Calculated properties

| Formula | Space group | Case | Functional | Remark | Result |
|---|---|---|---|---|---|
| La2GaN3 | C2/c | N on Ga's site | HSE06 | - | (2+/0) CTL above the VBM 1.35 eV; (2+/0) CTL below the CBM 1.28 eV |
| BaMgSn | Pnma | - | r2SCAN | without LO-TO splitting | highest optical phonon frequency at Γ 217 cm⁻¹ |
| SrTiAsF | P4/nmm | - | r2SCAN | - | plasma frequency 1.95 eV; v_F,rms 3.81 ×10⁵ m/s; bulk resistivity × electron mean free path 52.4 ×10⁻¹⁶ Ω m²; plasma frequency along the direction where it is lowest 0.14 eV; maximum Drude plasma frequency 2.38 eV; product of resistivity and electron mean free path along the most favourable axis 35.0 ×10⁻¹⁶ Ω m² |
| K2CuCoF6 | P4/mmm | - | r²SCAN+U | - | number of electrons in occupied 2p states per F atom 5.7; centre of gravity of the occupied F 2p states with respect to the Fermi energy -4.96 eV |
| Mg2Al3Ge | R-3m | - | r2SCAN | - | plasma frequency 7.66 eV; v_F,rms 10.3 ×10⁵ m/s; bulk resistivity × electron mean free path 8.92 ×10⁻¹⁶ Ω m²; plasma frequency along the direction where it is lowest 7.34 eV; maximum Drude plasma frequency 8.26 eV; product of resistivity and electron mean free path along the most favourable axis 7.74 ×10⁻¹⁶ Ω m² |
| stannite Cu2ZnSnSe4 | - | Sn_Zn, under the most favorable growth conditions for the defect | r²SCAN with HSE06 band edges | further charges may be stable | E_form (E_F at midgap) 0.85 eV |
| K(110) on BeAl2O4(100) (olivine structure) | - | - | r²SCAN+rVV10 with HSE06 band edges | - | electron barrier height 3.66 eV |
| KAg2VCl6 | R3 | - | HSE06 | - | largest unsigned sphere-projected magnetic moment among vanadium sites 1.76 Bohr magnetons |
| (110) ordered CoGa0.5Al0.5 surface | Fm-3m | - | r2SCAN | - | work function 5.0 eV |
| Nb2Ir2GaSb | I-42d | V_Ir, under the most favorable growth conditions for the defect | r²SCAN with HSE06 band edges | - | formation energy in the +1 charge state with the Fermi level at the valence band maximum 2.04 eV; formation energy in the 0 charge state with the Fermi level at the valence band maximum 3.00 eV |
| Y3Ag3Ga8 | Immm | - | r2SCAN | - | ρλ along the worst axis 49.3 ×10⁻¹⁶ Ω m² |
| (100) TlBi2Cl7 surface | P-1 | outermost layer Cl, subsurface Tl (out of TlCl) and Cl, from the bulk band edges | HSE06 | - | surface electron affinity 3.7 eV |
| Na6GaNb3Si6O24 | P1 | - | an optimally tuned hybrid with spin-orbit coupling | - | theoretical band gap E_g 6.1 eV |
| V3Rh/3C-SiC(100) | - | - | r²SCAN with HSE06 band edges | this method failed its lab check | electron barrier height 0.48 eV; hole barrier height 1.74 eV |
| Cd2Fe3Si | R-3m | +2.4% isotropic strain within the (0001) plane | r2SCAN | - | min. optical phonon freq. at Γ (imag. as negative) 99.98 cm⁻¹ |
| UPoO | P4/nmm | - | r²SCAN+rVV10 | - | DOS at the Fermi level (SOC included) 1.06 per eV per atom |
| ordered Sn0.5Ge0.5O2 | I4_1md | Sn_i | r²SCAN with HSE06 band edges | further charges may be stable | (4+/2+) CTL above the VBM 2.28 eV; (4+/2+) CTL below the CBM 0.78 eV; (2+/+) CTL above the VBM 3.00 eV; (2+/+) CTL below the CBM 0.06 eV; (+/0) CTL above the VBM 3.04 eV; (+/0) CTL below the CBM 0.01 eV |
| TaMo6 | R-3m | +1% isotropic strain within the (0001) plane | r2SCAN | - | V/N 16 Å^3/atom |
| B20 CoSi | - | single ruthenium impurity atom | r2SCAN | it replaces Co | dissolution energy at saturation 0.49 eV; relaxation volume ΔV_rel 5.8 Å³ per solute atom |
| Ti3CuAl2 | P2/m | - | EAM (force field) | - | min. optical phonon freq. at Γ (imag. as negative) 66.54 cm⁻¹ |
| MgTi3N4 | Cmmm | - | r2SCAN | - | stiffness matrix element C11 517 GPa; stiffness matrix element C12 135 GPa; stiffness matrix element C13 123 GPa; stiffness matrix element C22 529 GPa; stiffness matrix element C23 123 GPa; stiffness matrix element C33 544 GPa |
| BaRh3Si2 | P6/mmm | - | r2SCAN | - | imaginary part of the dielectric constant due to interband transitions at 0.5 eV 82; imaginary part of the dielectric constant due to interband transitions at 0.75 eV 24; imaginary part of the dielectric constant due to interband transitions at 1 eV 17; imaginary part of the dielectric constant due to interband transitions at 1.25 eV 16; imaginary part of the dielectric constant due to interband transitions at 1.5 eV 14; imaginary part of the dielectric constant due to interband transitions at 2 eV 17 |
| Sr2IrIn | Amm2 | - | r2SCAN | - | V/N 31 Å^3/atom |
| Ta2Pd | P4/nmm | - | r2SCAN | - | plasma frequency 5.05 eV; v_F,rms 4.48 ×10⁵ m/s; bulk resistivity × electron mean free path 9.25 ×10⁻¹⁶ Ω m²; plasma frequency along the direction where it is lowest 3.90 eV; maximum Drude plasma frequency 5.53 eV; product of resistivity and electron mean free path along the most favourable axis 7.81 ×10⁻¹⁶ Ω m² |
| Mg2Zn2S3Te | R3m | - | HSE06 | - | theoretical minimum direct band gap 1.209 eV |
| Ti6FeGa2 | P-62m | - | r2SCAN | - | number of electrons in occupied 4p states per Ga atom 2.7; centre of gravity of the occupied Ga 4p states with respect to the Fermi energy -2.32 eV |
| La3GdZr4O14 | R-3m | - | r2SCAN | - | minimum Zr–O interatomic distance 2.10 Å; minimum Gd–O interatomic distance 2.25 Å; minimum La–O interatomic distance 2.36 Å |
| PrTaO4 | I41/amd | - | r2SCAN | - | modulus of rigidity 40 GPa; elastic modulus 109 GPa |
| Rb3SmY2S6 | C2/m | - | r²SCAN+rVV10 shifted to the HSE06 gap | - | refractive index in the long-wavelength limit 2.14; clamped-ion dielectric permittivity ε(∞) 4.59; refractive index at 589 nm 2.24; birefringence Δn at long wavelengths 0.085; Δn(589 nm) 0.107; Abbe coefficient 15 |
| HfSiO4 | - | Ar_i diffusion, zircon-type, q = 0 | r2SCAN | this method missed its lab check | migration barrier along [0 0 1] 0.02 eV |
| Ba3Bi2O8 | R-3m | - | HSE06 | - | theoretical direct gap E_g^dir 2.93 eV; theoretical E_g (with SOC) 2.94 eV; theoretical direct gap E_g,dir with spin-orbit coupling included 2.94 eV |
| Sr3Zr2O7 | I4/mmm | holes | HSE06 + SOC | - | (PF/τ)_max (300 K) 8.6 ×10¹⁰ W/(m K² s); (PF/τ)_max (600 K) 25 ×10¹⁰ W/(m K² s); (PF/τ)_max (900 K) 36 ×10¹⁰ W/(m K² s) |